First-principles data

At the HSE level, tetragonal Co2Pt2Ni3Al7 (P4/mmm) shows a volume of the unit cell (Z = 1) of 172.4 Å³ and a volume per atom of 12.31 Å³. At the SevenNet-l3i5+D3(BJ) (machine-learned potential) level, cubic Ca2HgSn (Fm-3m) shows a cell volume (Z = 4) of 428.4 Å³ and a volume per atom of 26.78 Å³. At the rev-vdW-DF2 level, NbMoS4 (Pm) shows a volume of the unit cell (6 atoms) of 110.2 Å³. According to HSE, CaNi2Ga (P63/mmc) has a cell volume of 142.8 Å³, a number of formula units Z of 2 and a volume per atom of 17.85 Å³.